DFT-PBEsol predicts that hexagonal Hf5ZrN6 (hafnium zirconium nitride) in #174 has a unit-cell volume of 150.8 Å³ and a number of formula units Z of 1.